DFT results

- Hg2MgSe2Te [Immm, no. 71]: PET-MAD-S 1.6 (machine-learned potential) unit cell volume 295.8 Å³, number of atoms in the cell 12, volume per atom 24.65 Å³
- Na4InGa3Bi2Sb14 [Pm]: r2SCAN+rVV10 unit cell volume 744.2 Å³, number of formula units Z 1
- vacancy-ordered double perovskite Cs2I6Pt: DFT (r2SCAN) unit cell volume 1548 Å³, number of formula units Z 4, volume per atom 43.00 Å³
- BaO2Sr [P4/mmm, no. 123]: rigid-ion Morse (force field) unit-cell volume 76.11 Å³, number of formula units Z 1, volume per atom 19.03 Å³
- WC-type NNb [P-6m2, no. 187]: rev-vdW-DF2 volume of the unit cell 21.72 Å³, number of formula units Z 1
- BaAuO2 [P63/mmc]: DFT-PBEsol unit cell volume (8 atoms) 180.6 Å³, volume per atom 22.58 Å³
- Co2Ge [Pnma, no. 62]: DFT-PBEsol unit-cell volume (Z = 4) 133.0 Å³, volume per atom 11.08 Å³
- NbW3CoNi3Ge4 [Pm]: DFT (r2SCAN) unit cell volume (12 atoms) 162.4 Å³
- IrRhPt10 [I4/mmm]: HSEsol unit-cell volume (24 atoms) 349.6 Å³
- OsF6 [Pnma]: r2SCAN+rVV10 cell volume 368.8 Å³, number of formula units Z 4
- NaBH4 [Ama2]: DFT-PBE volume of the conventional unit cell 259.9 Å³, number of formula units Z 4, volume per atom 10.83 Å³
- GeNiRuSi [P2_1, no. 4]: DFT-PBEsol unit cell volume 101.1 Å³, number of formula units Z 2, volume per atom 12.63 Å³
- C6Si5Sn [P3m1, no. 156]: PET-OMat-S (machine-learned potential) cell volume V (Z = 1) 136.9 Å³, volume per atom 11.41 Å³
- Cs2Na2OIBr [I4mm]: DFT (r2SCAN) volume of the conventional unit cell (14 atoms) 459.2 Å³
- Br2I4Li2Th [C2/m, no. 12]: DFT-PBEsol unit-cell volume (18 atoms) 718.1 Å³
- Fe4GeMn2Si [R-3m, no. 166]: DFT (r2SCAN) cell volume (hexagonal axes) 279.8 Å³, number of formula units Z 3